Compound, Symmetry, Case, Theory, Remark, Result, expt.
Mo3B2(100) (P4/mbm) grown on BaSe3(100) (P-421m), -, -, r²SCAN+rVV10, -, shortest interatomic distance across the interface 2.03 angstrom; interface dipole potential step ΔV -1.21 eV, -
Fe2Pt5, C2/c, -, DFT-r2SCAN, -, Fermi-level density of states 0.68 per eV per atom, -
HfZrO4, Pc, "(Ga_Hf–Mg_Hf) defect complex, chemically ordered alloy", DFT-HSE06, some electrons of Ga_Hf–Mg_Hf(-5) may be the host's own; Ga_Hf–Mg_Hf(-5) may not be converged; the host may rearrange around Ga_Hf–Mg_Hf(-5), metastable (5−/4−) thermodynamic transition level above the valence band edge 5.36 eV; metastable (5−/4−) thermodynamic transition level below the conduction band edge 0.22 eV, -
InPO4, P21/c, -, DFT-HSE06, -, calculated electronic band gap 4.76 eV, InPO4 (Cmcm): band gap 3.8 eV
PbGaF7, Imma, -, DFT-r2SCAN, -, mass density 4.80 g/cm3; energy above the lowest-energy combination of other phases 35 meV/atom; crystal binding energy relative to isolated atoms 3.71 eV atom⁻¹, -
MnNb2O3, P4/mmm, -, DFT-PBEsol, -, E_f -1.89 eV atom⁻¹, -
La2Cu2O5, C2/m, at a temperature of 300 K, DFT-r2SCAN, -, 50% thermal conductivity accumulation frequency at 100 nm grain size 79 cm⁻¹; 90% thermal conductivity accumulation frequency at 100 nm grain size 291 cm⁻¹, -
RbVO(PO4), P212121, -, r²SCAN+U, -, VB effective density of states at 300 K 1.6e+21 cm^-3; spacing between the uppermost valence band and the next one of like spin 0.00 eV; energy distance to the opposite-spin VBM 1.78 eV, -
YSc2Sn, P4/mmm, -, DFT-r2SCAN, -, bare intraband plasma frequency ħω_p 3.13 eV; lowest principal unscreened plasma frequency 2.93 eV; lowest plasmon frequency 13.76 eV; α_s (opaque sample) 50 %; light transmittance τ_v of a 10 nm layer 31 %; width of the photon-energy range with hyperbolic dispersion 0.00 eV, -
CsRb2Bi, Fm-3m, -, r²SCAN+rVV10, without LO-TO splitting, highest Γ-point phonon frequency 75 cm⁻¹, -
K2Mn3(HPO3)4, R-3m, -, r²SCAN+U, -, magnetic moment per atom 0.00 Bohr magnetons per atom, -
NaTiF4, Pbcn, -, r²SCAN+U, -, "rate of change of the band gap with pressure -6.2 meV/GPa; calculated hydrostatic deformation potential of the gap (dE_g/dlnV) 0.33 eV; calculated hydrostatic deformation potential of the lowest direct gap (dE/d ln V) 0.20 eV; relative change in magnetic moment per unit volumetric strain, (dM/M)/(dV/V) 0.04; hydrostatic bulk modulus 52.8 GPa", -